Computed values

intermetallic HfRu2Cd in P4/mmm, tetragonal by mBEEF → density of electronic states g(E) within roughly 0.2 eV on either side of the Fermi level 0.692 states/eV per atom, Fermi-surface average of v_F 4.025 10⁵ m/s, spin polarization near the Fermi level -23.57 %, maximum site-projected spin moment 0.418 Bohr magnetons
intermetallic NiIn2 in I4/mcm, tetragonal by DFT (PBEsol) (remark: doubtful) → density of electronic states g(E) within roughly 0.2 eV on either side of the Fermi level 0.447 states/eV per atom
B19 TiPt in Pmma, -1% biaxial strain in the (001) plane by DFT (PBEsol) → density of electronic states g(E) within roughly 0.2 eV on either side of the Fermi level 0.953 states/eV per atom, Fermi-surface average of v_F 3.538 10⁵ m/s, E(ε) − E(0) 3.886 meV/atom, average of the two in-plane principal stresses (tension taken as positive) -4.297 GPa
NiV2S4 in C2/m by DFT (LDA) → density of electronic states g(E) within roughly 0.2 eV on either side of the Fermi level 0.762 states/eV per atom
intermetallic Mg2ZnCu3 in R-3m, rhombohedral by hybrid DFT (HSE06) → density of electronic states g(E) within roughly 0.2 eV on either side of the Fermi level 0.338 states/eV per atom
tungsten molybdenum nitride WMo5N3 in P3m1, trigonal, +1% isotropic strain within the (0001) plane by DFT (PBEsol) → density of electronic states g(E) within roughly 0.2 eV on either side of the Fermi level 0.577 states/eV per atom, E(ε) − E(0) 4.168 meV/atom, average of the two in-plane principal stresses (tension taken as positive) 5.293 GPa
intermetallic HfTiCu in I4mm, tetragonal, uniaxial strain ε = -1.5% along [100] by DFT (r2SCAN) → density of electronic states g(E) within roughly 0.2 eV on either side of the Fermi level 0.489 states/eV per atom, Fermi-surface average of v_F 3.597 10⁵ m/s, E(ε) − E(0) 1.653 meV/atom, applied uniaxial stress (σ > 0 for tension) -2.237 GPa
NbPt6Sn in P4/mmm by DFT (r2SCAN) → density of electronic states g(E) within roughly 0.2 eV on either side of the Fermi level 0.597 states/eV per atom
magnesium ruthenium boride MgRu2B2 in P4/mbm, tetragonal by vdW-DF3-opt2 → density of electronic states g(E) within roughly 0.2 eV on either side of the Fermi level 0.410 states/eV per atom
Si2C3 in Imm2, orthorhombic, at a pressure of 1 GPa by r2SCAN+rVV10 → density of electronic states g(E) within roughly 0.2 eV on either side of the Fermi level 0.127 states/eV per atom
Zr4SiC2P in P-6m2, hexagonal by hybrid DFT (HSE06) → density of electronic states g(E) within roughly 0.2 eV on either side of the Fermi level 0.277 states/eV per atom
intermetallic IrNi in P4/mmm, tetragonal by DFT (PBEsol) → density of electronic states g(E) within roughly 0.2 eV on either side of the Fermi level 1.156 states/eV per atom, Fermi-surface average of v_F 3.781 10⁵ m/s, direction-averaged Drude plasma frequency 7.314 eV, unscreened plasma energy in the basal plane 7.540 eV, bare c-axis plasma frequency ω_p,c 6.840 eV, orientationally averaged ρλ figure of merit 4.781 10⁻¹⁶ Ω m²
intermetallic ZrTi5 in P-62m, hexagonal by DFT (r2SCAN) → density of electronic states g(E) within roughly 0.2 eV on either side of the Fermi level 1.006 states/eV per atom
intermetallic ScMoV4 in F-43m, cubic, lattice fixed to that of ScMoCr4 by vdW-DF2 → density of electronic states g(E) within roughly 0.2 eV on either side of the Fermi level 1.629 states/eV per atom
intermetallic Ru5Ir4(100) slab in I4/mmm, tetragonal, 4.0 Å thin film by DFT (PBEsol) → density of electronic states g(E) within roughly 0.2 eV on either side of the Fermi level 1.165 states/eV per atom
Ti3S5Te in P31m, trigonal by rVV10 → density of electronic states g(E) within roughly 0.2 eV on either side of the Fermi level 0.255 states/eV per atom, modulus of rigidity (Hill average) 22.84 GPa, Hill-averaged Young's modulus 56.46 GPa, elastic modulus C11 116.9 GPa, elastic modulus C12 25.55 GPa, elastic modulus C13 12.24 GPa
lanthanum antimonide La2Sb in I4/mmm, tetragonal, (100)-oriented surface, 9.1 Å thin film by DFT (PBEsol) → density of electronic states g(E) within roughly 0.2 eV on either side of the Fermi level 1.332 states/eV per atom
In3BN2P2 in P3m1, trigonal, -2.4% isotropic strain within the (0001) plane by hybrid DFT (HSE06) → density of electronic states g(E) within roughly 0.2 eV on either side of the Fermi level 0.070 states/eV per atom
rubidium platinum arsenide Rb4PtAs2 in R-3m, rhombohedral, at a pressure of 6 GPa by rSCAN → density of electronic states g(E) within roughly 0.2 eV on either side of the Fermi level 0.877 states/eV per atom
aluminum vanadium chromium nitride Al2VCr2N5 in R3m, rhombohedral by DFT (r2SCAN) (remark: doubtful) → density of electronic states g(E) within roughly 0.2 eV on either side of the Fermi level 0.133 states/eV per atom, spin polarization near the Fermi level -99.96 %, maximum site-projected spin moment 2.839 Bohr magnetons
Ti6P2O in C2/m, monoclinic by DFT (LDA) → density of electronic states g(E) within roughly 0.2 eV on either side of the Fermi level 0.664 states/eV per atom
rock-salt SnAs in Fm-3m, at 4 GPa by SCAN → density of electronic states g(E) within roughly 0.2 eV on either side of the Fermi level 0.281 states/eV per atom, Fermi-surface average of v_F 16.45 10⁵ m/s
cubic perovskite CaNbO3 by optB88-vdW → density of electronic states g(E) within roughly 0.2 eV on either side of the Fermi level 0.248 states/eV per atom
intermetallic Ag7Au in C2/m, monoclinic by DFT (LDA) → density of electronic states g(E) within roughly 0.2 eV on either side of the Fermi level 0.249 states/eV per atom